Crystal  Space group  System  Method  Remark  Result
ordered Hf0.8Ti0.2N  I4/m, tetragonal  -  r2SCAN  -  E_coh with spin-orbit coupling 7.15 eV per atom
KCuVCl5 (potassium copper vanadium chloride)  C2/c, monoclinic  -  r2SCAN+U  -  average spin moment per V atom including induced moments 2 μB
NaBiHf2O6 (sodium bismuth hafnium oxide)  Imm2, orthorhombic  uniaxial strain ε = +1% along [001]  PBEsol  without LO-TO splitting  highest optical phonon frequency at Γ 783 1/cm
K3Tb2YO6 (potassium terbium yttrium oxide)  C2/m, monoclinic  -  HSE06  4f levels left out  theoretical band gap Eg 5.52 eV